crystal  space group  case  functional  remark  result
iron(III) selenite  P63/m, no. 176  -  r2SCAN+U shifted to the HSE06 gap  -  real part of the refractive index at 589 nm with the electric field perpendicular to c 1.99; refractive index n in the crystallographic c direction at λ = 589 nm 2.12
film of tetragonal BaTiO3(210) on trigonal CaI2(0001)  -  -  r2SCAN+rVV10  -  work of interfacial separation 0.315 J/m²; minimum distance across the interface d_min 3.13 angstrom
Zr2WO4(PO4)2  Pbcn  interstitial H  DFT-HSE06  -  transition level (+1/-1) above Ev 4.18 eV; transition level (+1/-1) below Ec 1.09 eV
Sm2O2Se (01-11) surface  P-3m1, no. 164  terminated by O over Sm, from the bulk band edges  DFT-HSE06  4f levels left out  surface electron affinity (EA) 2.3 eV
La2SnO5  Pnma  holes  HSE06 with spin–orbit coupling  The holes are so heavy that they may hop rather than move in bands, which the calculation assumes  S at carrier concentration 1e+18 cm⁻³ and T = 600 K 806 μV/K; S at carrier concentration 1e+19 cm⁻³ and T = 600 K 607 μV/K; S at carrier concentration 1e+20 cm⁻³ and T = 600 K 409 μV/K; S at carrier concentration 1e+21 cm⁻³ and T = 600 K 211 μV/K
Y5BiSb4  Immm  -  r2SCAN+rVV10  -  DOS at EF 0.11 per eV per atom
BaCuSi (100) surface  P4/nmm, no. 129  thickness t = 4.2 Å  DFT-r2SCAN  doubtful  density of states within about 0.2 eV of the Fermi energy 0.533 states/eV per atom
Y2SeH4  R-3m, no. 166  -  DFT-HSE06  without LO-TO splitting  highest optical phonon frequency at Γ 1230 cm⁻¹
Na2In2SiS6  Cc  -  DFT-r2SCAN  -  density-of-states mass of conduction electrons 0.41 m_0; effective density of states at the conduction band edge at 300 K 6.6e+18 per cm³; energy separation between the two lowest conduction bands 0.49 eV; hole effective mass 3.5 m_0; density-of-states mass md* for holes 5.1 m_0; effective DOS Nv (T = 300 K) 2.9e+20 per cm³
RhPd7  Fm-3m, no. 225  -  SG4  -  computed electronic band gap 0.0 eV
Sc3Hf2N4  C2/m, no. 12  -  DFT-r2SCAN  -  Sc 3d PDOS per atom integrated over occupied states 1.6; centre of gravity of the occupied Sc 3d states with respect to the Fermi energy -3.25 eV; Hf 5d PDOS per atom integrated over occupied states 2.5; centre of gravity of the occupied Hf 5d states with respect to the Fermi energy -3.31 eV; N 2p PDOS per atom integrated over occupied states 4.2; centre of gravity of the occupied N 2p states with respect to the Fermi energy -4.58 eV
PdP4F12  I-43m, no. 217  -  DFT-HSE06  -  computed smallest direct gap 5.99 eV; computed band-gap energy (incl. SOC) 5.98 eV